Simulation summary

Compound & Symmetry & Case & Functional & Remark & Result & experiment \\
\hline
I₂Cl & #1 & - & r²SCAN+D3(BJ) & - & mean atomic volume 39.7 Å³ per atom & - \\
YPt₂B & #180 & - & r²SCAN & - & resistivity ρa at T = 300 K 100 micro-ohm cm; c-axis resistivity at 300 K 41 micro-ohm cm & - \\
Mg₂FeI₆ & #12 & - & r²SCAN+U+rVV10 & - & mh at 7° to [100] 1.5 m_e; hole effective mass along the b axis 2.8 m_e; m* of holes at 7° from the normal to (001) 3.1 m_e & - \\
Cu₂AuAlSe₄ & #121 & - & r²SCAN & - & Cu–Se nearest-neighbor distance 2.39 Å; Al–Se nearest-neighbor distance 2.40 Å; Au–Se nearest-neighbor distance 2.56 Å & - \\
SiBCP & #156 & (0001) slab & r²SCAN & may be polar & surface energy σ 2.75 J m-2 & - \\
wurtzite BeO & - & v_{O}–B_{Be} complex & HSE06 & B_Be–v_O(-3) can rearrange into a lower defect; B_Be–v_O(-5) can rearrange into a lower defect; B_Be–v_O(-5) is lower with its parts further apart; some electrons of B_Be–v_O(-5) may be the host's own; B_Be–v_O(-5) may not be converged; B_Be–v_O can rearrange into a lower defect & (-5/-3) transition level above the valence band 9.26 eV; (-5/-3) transition level below the conduction band 0.31 eV & - \\
SnSbAsSe & #160 & - & r²SCAN and r²SCAN+rVV10 & has imaginary modes & clamped-ion dielectric permittivity ε(∞) 7.75; refractive index n 2.78; birefringence 0.928; below-bandgap Fresnel reflectance 0.222; high-frequency polarizability α∞ 23.4 Å³ per formula unit; highest polar LO phonon frequency 255 1/cm & - \\
Sr₂MgAu₃As₄ & #115 & - & r²SCAN & - & position of the reflectivity dip 560 nm; reflectance at the dip 37 % & - \\
Gd(NO₃)₃·6H₂O & #2 & - & r²SCAN+rVV10 & - & Nv at 300 K 1e+21 cm⁻³; energy separation to the next valence band of the same spin 0.00 eV; depth of the opposite-spin valence-band top below the VBM 0.08 eV & - \\
sodium(100) [Im3̄m]/LiPd(101̄0) [P6̄m2] interface & - & - & r²SCAN+rVV10 & - & minimum distance across the interface d_min 2.66 Å & - \\
SrAg₂ZnF₈ & #2 & - & r²SCAN and HSE06 & - & position of the strongest infrared absorption band 376 1/cm; IR intensity of the most intense mode 647 km/mol; total IR intensity 2725 km/mol; highest polar LO phonon frequency 519 1/cm & - \\
TlGe₂Se₄ & #8 & - & r²SCAN+rVV10 & - & mean atomic volume 28.4 Å³ per atom & - \\
tungsten disilicide (101) [I4/mmm]/yttrium fluoride (010) [Pnma] interface & - & - & r²SCAN+rVV10 & - & minimum distance across the interface d_min 2.68 Å; interface dipole (ID) 0.51 eV & - \\
KCu₂Cl₄F & #2 & - & r²SCAN+rVV10 & - & crystal density 3.06 g/cm^3; signed distance to the hull of all other phases (positive above) 25 meV/atom; cohesion energy 3.29 eV per atom & - \\
CO2-III & Cmce & - & HSE06+BSE & - & binding energy Eb of the lowest-energy direct exciton 4.910 eV; refractive index at 589 nm including excitonic effects 1.496 & CO2 (cubic): refractive index = 1.4 (at 589 nm, solid CO2) \\
Sc₂InAl & #47 & - & r²SCAN & metallic, and in good metals electrons carry most of the heat & bulk-to-shear modulus ratio 1.63; longitudinal sound velocity 5.49 km/s; transverse sound velocity 3.19 km/s; Debye-averaged speed of sound 3.54 km/s; ΘD 383 K; κph,min 0.87 W/m·K & - \\
W2Mo8Cr & C2/m & (100) surface, 7.6 Å film & BEEF-vdW & doubtful: it includes the strain energy of another functional's geometry & surface energy σ 3.59 J m-2 & - \\
Ag₄Br₅Cl₂ & #2 & - & r²SCAN+rVV10 & - & DOS at the Fermi level 0.46 per eV per atom & - \\
NbPdTe2 & P21/c & - & r²SCAN+rVV10 & - & sliding energy barrier 5.31 meV/Å²; energy barrier for interlayer sliding at the more resistant gap if two exist 5.31 meV/Å² & - \\
Fe₆BC & #26 & - & r²SCAN & - & Fe 3d projected DOS at the Fermi level (states/eV per Fe atom) 0.60; B 2p projected DOS at the Fermi level (states/eV per B atom) 0.15; C 2p projected DOS at the Fermi level (states/eV per C atom) 0.18 & - \\
TaNbC₂ & #194 & (101̄2) slab & r²SCAN & - & surface energy σ 2.35 J m-2 & - \\
YLuO₃ & #148 & (0001) slab, 14.9 Å film & r²SCAN & - & theoretical direct band gap 2.780 eV & - \\
Ag₆Al₅ & #8 & - & r²SCAN & metallic, and in good metals electrons carry most of the heat & bulk-to-shear modulus ratio 3.36; longitudinal sound velocity 4.46 km/s; transverse sound velocity 2.06 km/s; Debye-averaged speed of sound 2.32 km/s; ΘD 271 K; κph,min 0.74 W/m·K & - \\
BiMn(AsO₄)₂ & #44 & - & r²SCAN & - & mean atomic volume 12.7 Å³ per atom & - \\